Simulation summary

Compound, Space group, Theory, Result
NaLiLa₂Hf₄O₁₂, "P1, #1", DFT-PBEsol, unit cell volume 257.5 Å³; number of formula units Z 1; volume per atom 12.87 Å³
YAt₃, "Cmcm, #63", r²SCAN+D3(BJ), unit cell volume (16 atoms) 640.3 Å³
Ru₂PdSi₂, "P4/mbm, #127", DFT-r2SCAN, unit cell volume (Z = 2) 133.2 Å³
orthorhombic zinc germanium nitride, "Pna2₁, #33", DFT-PBEsol, unit cell volume (16 atoms) 181.2 Å³
calcium metasilicate (CaSiO₃), "Cmcm, #63", DFT-r2SCAN, unit cell volume (Z = 4) 186.9 Å³
NiFe, "C2/m, #12", DFT-PBE, unit cell volume (8 atoms) 90.75 Å³; volume per atom 11.34 Å³
C₁₁H₉O₁₀, "R3̄, #148", DFT-r2SCAN, "unit cell volume (hexagonal axes, 180 atoms) 2322 Å³"
wolframite-type magnesium tungsten oxide, "P2/c, #13", DFT-r2SCAN, unit cell volume 130.8 Å³; number of formula units Z 2
Sn₃Se₂Te, "P3̄m1, #164", DFT-r2SCAN, unit cell volume 173.3 Å³; number of atoms in the cell 6; volume per atom 28.88 Å³
SrTa₂Sb₂O₁₁, "Cm, #8", DFT-r2SCAN, unit cell volume (32 atoms) 495.4 Å³
AgSeS₈, "C2, #5", DFT-PBE, unit cell volume (Z = 4) 1304 Å³; volume per atom 32.59 Å³
Mg₂Fe₂Ge₂N, "C2/m, #12", DFT-r2SCAN, unit cell volume 204.0 Å³; number of atoms in the cell 14
ScIn₃AlN₅, "Imm2, #44", DFT-r2SCAN, unit cell volume 284.1 Å³; number of formula units Z 2
VPtSi, "F4̄3m, #216", DFT-PBEsol, unit cell volume 192.1 Å³; number of atoms in the cell 12; volume per atom 16.01 Å³
MoCr2Ge, Ama2, DFT-r2SCAN, unit cell volume (16 atoms) 206.9 Å³
ScTiH₄, "R3̄m, #166", DFT-PBEsol, "unit cell volume (hexagonal axes, 18 atoms) 140.5 Å³; volume per atom 7.804 Å³"
rhombohedral KO₃I, -, SevenNet-0 (machine-learned potential), unit cell volume (hexagonal axes) 281.7 Å³; number of atoms in the cell 15
TlAl₂S₃, "P3̄m1, #164", DFT-r2SCAN, unit cell volume 278.9 Å³; number of atoms in the cell 12
TiHf₂S₄Se₂, "P3̄m1, #164", PBE+D3(BJ), unit cell volume 191.9 Å³; number of atoms in the cell 9
GaGe₂P, "I4̄2d, #122", PET-OMat-S (machine-learned potential), unit cell volume (16 atoms) 361.7 Å³
HfRe3S6Te2, P3m1, vdW-DF3-opt2, unit cell volume 240.7 Å³; number of formula units Z 1
gamma titanium aluminide, -, DFT-PBEsol, unit cell volume (2 atoms) 31.53 Å³; volume per atom 15.76 Å³
Ag₂In₂Mo₉Se₁₁, "C2/c, #15", DFT-HSE06, unit cell volume 2098 Å³; number of formula units Z 4
NaAcPb₂S₄, "I4̄m2, #119", DFT-PBEsol, unit cell volume (16 atoms) 414.8 Å³; volume per atom 25.93 Å³
PbTiO₂Te, "I4mm, #107", r²SCAN+rVV10, unit cell volume (10 atoms) 175.2 Å³; volume per atom 17.52 Å³
Zr₇N₈, "C2/m, #12", r²SCAN+rVV10, unit cell volume 377.1 Å³; number of atoms in the cell 30; volume per atom 12.57 Å³
MnV2Mo, Immm, DFT-PBEsol, unit cell volume 102.4 Å³; number of formula units Z 2
ScGe₂SbTe₅, "Cm, #8", DFT-r2SCAN, unit cell volume (Z = 2) 554.6 Å³
NaOH, R3m, r²SCAN+D3, unit cell volume (hexagonal axes) 86.04 Å³; number of atoms in the cell 9
BaCdBO₃F, "P6̄, #174", DFT-PBEsol, unit cell volume 103.0 Å³; number of formula units Z 1; volume per atom 14.72 Å³
Tl2Ba2CuO6, Cmce, r²SCAN+U, unit cell volume 710.6 Å³; number of formula units Z 4
In₂AlP₃, "I4̄m2, #119", DFT-PBE, unit cell volume 292.3 Å³; number of atoms in the cell 12; volume per atom 24.36 Å³